Calculated properties

- WO2 (space group #15): rVV10 cell volume 138.5 Å³, number of atoms in the cell 12, volume per atom 11.54 Å³